| Compound | Space group | Case | Functional | Remark | Result |
|---|---|---|---|---|---|
| amorphous Fe–Co–B (40 at.% Fe, 25 at.% Co and 35 at.% B) | - | - | DFT-r2SCAN | a learned potential made the glass | density 7.35 g/cm³ |
| MnAlCrO4 | Imma | (001) surface, ending in half a plane of Mn over 2 O and 2 Cr, from the bulk band edges | r²SCAN+U | - | VBM depth below vacuum 4.62 eV |